| formula | symmetry | functional | result |
|---|---|---|---|
| Tm3YBi4 | Pm-3m | r²SCAN | conventional cell volume 244.6 Å³; number of formula units Z 1; volume per atom 30.57 Å³ |
| CdSrB2O5 | C2/c | r²SCAN | unit cell volume (Z = 8) 855.4 Å³ |
| YNbN2O | Pmc21 | MACE-MPA-0 (machine-learned potential) | unit cell volume (Z = 2) 134.8 Å³ |
| SnMg2Se4 | Cmc21 | MACE-MPA-0 (machine-learned potential) | volume of the conventional unit cell (28 atoms) 683.0 Å³; volume per atom 24.39 Å³ |
| TiZn2Sr2N4 | P21 | r²SCAN | cell volume 266.2 Å³; number of formula units Z 2; volume per atom 14.79 Å³ |
| AlTaO3 | Cm | r2SCANh | conventional cell volume 312.3 Å³; number of atoms in the cell 30 |
| AgCsCl2 | P-3m1 | PW91 | unit cell volume (Z = 1) 121.6 Å³ |
| K6CSe | R-3m | GGA-PBEsol | unit cell volume (hexagonal axes, Z = 3) 1036 Å³; volume per atom 43.15 Å³ |
| HfTiZnIn | P4mm | HSE06 | unit cell volume (4 atoms) 74.08 Å³ |
| Hf3Ru2Pd | P4/mmm | GGA-PBEsol | conventional cell volume (Z = 1) 101.7 Å³; volume per atom 16.95 Å³ |
| WMo3S6Se2 | Cm | PET-OMat-S+D3(BJ) (machine-learned potential) | conventional cell volume 433.6 Å³; number of atoms in the cell 24; volume per atom 18.07 Å³ |
| NaCs6SbTe | Imm2 | r²SCAN | unit cell volume 1233 Å³; number of formula units Z 2 |
| Ir2B | P63/mmc | r²SCAN | unit cell volume 70.98 Å³; number of atoms in the cell 6 |
| Pb3ZrSn2O9 | Cmmm | r²SCAN | unit-cell volume (30 atoms) 416.8 Å³; volume per atom 13.89 Å³ |
| Zn3BeTe4 | R3m | SevenNet-0+D3(BJ) (machine-learned potential) | volume of the conventional unit cell (hexagonal axes, 24 atoms) 636.7 Å³ |
| InIrSr2N | P4/mmm | r²SCAN | cell volume 117.4 Å³; number of atoms in the cell 5 |